First-principles data

compound; symmetry; theory; result
Al7NP3As3; R3m; SevenNet-0 (machine-learned potential); volume of the unit cell (hexagonal axes, Z = 3) 850.5 Å³
NaHgMnCl6; C2/c; r2SCAN+U+rVV10; "volume of the unit cell (36 atoms) 875.9 Å³; volume per atom 24.33 Å³"